Simulation summary

When In3Ga5Se5S3 [P3m1] (-0.75% biaxial strain in the (0001) plane) is calculated with B1WC, the calculated energy gap is 1.77 eV. We ran r²SCAN+rVV10 on Pm-3m FeNi3(111) covered by Fm-3m Ni(111) and found that its work of separation is 5.02 J/m^2, its shortest nearest-neighbor distance across the interface is 2.45 Å and its contact potential difference Φ(Ni) − Φ(FeNi3) is -0.236 eV. We ran HSE06 with spin–orbit coupling on negative charge carriers (e⁻) in C6H6CdN4O4 [P-1] (remark: The electrons are so heavy that they may hop rather than move in bands, which the calculation assumes) and found that its Seebeck coefficient α for a doping density of 1e+18/cm³ at 900 K is -762 uV/K, its Seebeck coefficient α for a doping density of 1e+19/cm³ at 900 K is -563 uV/K, its Seebeck coefficient α for a doping density of 1e+20/cm³ at 900 K is -364 uV/K and its Seebeck coefficient α for a doping density of 1e+21/cm³ at 900 K is -165 uV/K. We ran DFT (r2SCAN) on CaY4 [I4/m] and found that its net magnetization is 0.00 μB per atom. When OsSm3 [Pnma] is calculated with DFT (r2SCAN), the minimum samarium–osmium bond distance d_min is 2.78 Å. When Bi2F2O9Rb2Se3 [Cm] is calculated with DFT (r2SCAN), the Kurtz–Perry effective second-harmonic generation coefficient dKP is 2.53 pm/V, the max. d_SHG (all polarizations parallel) is 4.47 pm/V and the Miller coefficient is 0.151 pm/V. When α-triphosphorus pentanitride [C2/c] is calculated with hybrid DFT (HSE06), the calculated energy gap is 5.06 eV. Experimentally, P3N5 (amorphous) has an optical gap of 5.1 eV (film, approximate value). We ran r²SCAN+rVV10 on Al2S2Te [I4_1md] and found that its E_f is -1.02 eV per atom.